Crystal	Symmetry	Case	Method	Remark	Result
PdPtMgSi	Pmmm, orthorhombic	-	optB88-vdW	-	density of states within about 0.2 eV of the Fermi level 0.422 states/eV per atom; mean Fermi velocity 6.712 10⁵ m/s
TbCsGeBr6	P312, trigonal	-	HSE06 hybrid DFT	4f levels left out	calculated band gap 4.43 eV
AgCuF6	R-3	(11-20) surface, 10.5 Å film	PBEsol+U	-	magnetic moment 0.00 μB per atom
CaTeO4 (calcium tellurate)	Pbcn, orthorhombic	-	r2SCAN meta-GGA	-	formation energy -1.96 eV per atom
AuCs4I3	Im-3m, cubic	-	r2SCAN+rVV10	-	density 5.13 g/cm³; energy above competing phases 17 meV/atom; cohesive energy 2.81 eV/atom
ZnBeGe2As4	I-4, tetragonal	under uniaxial strain of -1% in the [110] direction	PBEsol+D3	-	calculated smallest direct gap 0.671 eV
AuCeBaSe2S	Cmcm, orthorhombic	-	r2SCAN+rVV10	-	field gradient Vzz (Ba) -1.26 ×10²¹ V/m²; field gradient's asymmetry (Ba) 0.59; quadrupole coupling size (Ba) 7.22 MHz; highest NQR line (Ba) 3.81 MHz; field gradient Vzz (Se) 19.7 ×10²¹ V/m²; field gradient's asymmetry (Se) 0.03
NbFeNiO4F2	Pm, monoclinic	-	r2SCAN+U	-	electron effective mass 29.00 electron masses
(10-1) CoNa4O4 surface	P-1, triclinic	Na termination above NaO	r2SCAN+U	-	tensile surface stress averaged over directions 0.2 N/m
CdAuSb	F-43m, cubic	conduction-band electrons	HSE06 + spin-orbit coupling	-	Seebeck coefficient at 900 K (doping 1e+18 per cm³) 7 μV/K; Seebeck coefficient at 900 K (doping 1e+19 per cm³) 7 μV/K; Seebeck coefficient at 900 K (doping 1e+20 per cm³) 6 μV/K; Seebeck coefficient at 900 K (doping 1e+21 per cm³) 1 μV/K
CdNi2Al	P4/mmm	-	WC	-	density of states within about 0.2 eV of the Fermi level 0.542 states/eV per atom; mean Fermi velocity 5.220 10⁵ m/s
CsB3H8 (cesium octahydrotriborate)	Cmcm, orthorhombic	conduction-band electrons	HSE06 + spin-orbit coupling	-	Seebeck coefficient at 300 K (doping 1e+18 per cm³) -543 μV/K; Seebeck coefficient at 300 K (doping 1e+19 per cm³) -348 μV/K; Seebeck coefficient at 300 K (doping 1e+20 per cm³) -182 μV/K; Seebeck coefficient at 300 K (doping 1e+21 per cm³) -116 μV/K
ScYSi2O7	C2, monoclinic	for T = 600 K	r2SCAN meta-GGA	-	frequency below which heat is carried (50%) 79 cm-1; frequency below which heat is carried (90%) 354 cm-1
Ga7AlTe4Se4	P3m1	neutral Se-on-Ga antisite (site 6 of 7), 48-atom cell, from the pure elements	HSE06+D3(BJ)	doubtful: it includes the strain energy of another functional's geometry	formation energy 2.56 eV
Be2SnSiP4	I-4	holes	r2SCAN + spin-orbit coupling	-	Seebeck coefficient at 300 K (doping 1e+18 per cm³) 458 μV/K; Seebeck coefficient at 300 K (doping 1e+19 per cm³) 269 μV/K; Seebeck coefficient at 300 K (doping 1e+20 per cm³) 114 μV/K; Seebeck coefficient at 300 K (doping 1e+21 per cm³) 45 μV/K
ThInNaBr6	P-31c, trigonal	-	r2SCAN+rVV10	-	mean Bader basin volume (Na) 9.5 Å³; mean Bader basin volume (In) 31.4 Å³; mean Bader basin volume (Th) 21.4 Å³; mean Bader basin volume (Br) 42.8 Å³
CuLiNaPS4	I-4, tetragonal	ε_biax = +1.6% in the (001) plane	r2SCAN+D3(BJ)	-	energy relative to the unstrained cell 1.190 meV/atom; mean in-plane stress, positive in tension 0.628 GPa
NbN on BAs(110)	-	-	r2SCAN with HSE06 band edges	this method failed a lab check: a barrier's change between two contacts on one III–V crystal; this method failed a lab check: a barrier's change between two nitrides or other such compounds on Si or Ge	electron barrier 1.54 eV; hole barrier 0.22 eV
InGdTeO6	P312, trigonal	-	r2SCAN meta-GGA	-	effective density of valence states at 300 K 6.8e+20 per cm³; distance to the next valence band of its spin 0.00 eV; distance to the valence top of the other spin 0.02 eV
La3Co7Pt2	R-3m	-	r2SCAN meta-GGA	-	nearest neighbours (Co–Co) 2.52 Å; nearest neighbours (Co–Pt) 2.62 Å; nearest neighbours (La–Pt) 2.95 Å; nearest neighbours (La–Co) 2.98 Å
Pm-3m HfIr3(100) on Fm-3m HfN(100)	-	-	r2SCAN+rVV10	-	work of separation 4.31 J/m²; shortest distance across 2.23 Å; contact potential 2.99 eV
SnPd7Sb2	I4/mmm, tetragonal	-	r2SCAN meta-GGA	-	field gradient Vzz (Sn) -2.21 ×10²¹ V/m²; field gradient's asymmetry (Sn) 0.00; field gradient Vzz (Sb) -8.64 ×10²¹ V/m²; field gradient's asymmetry (Sb) 0.00; quadrupole coupling size (Sb) 113 MHz; highest NQR line (Sb) 34.0 MHz
BaPd3Au2	P6/mmm	-	r2SCAN meta-GGA	-	shear modulus 42.0 GPa; Young's modulus 111 GPa; Poisson ratio 0.32; density 11.5 g/cm³; hydrostatic bulk modulus 103 GPa; universal anisotropy index 0.19
PdRb2I2Br4	I4/mmm, tetragonal	-	r2SCAN+rVV10	-	bulk over shear modulus 2.89; longitudinal sound speed 2.44 km/s; transverse sound speed 1.19 km/s; mean sound speed 1.33 km/s; Debye temperature 123 K; minimum lattice thermal conductivity 0.26 W/(m K)